Computed values

1. manganese cobalt nickel antimonide Mn2Co2NiSb2 (space group #31): DFT-r2SCAN largest local moment 3.83 Bohr magnetons, saturation magnetisation μ_0M_s 1.12 T, absolute spin polarisation at the Fermi level 93 %, energy change from FM to the most stable non-FM ordering 23 meV per magnetic atom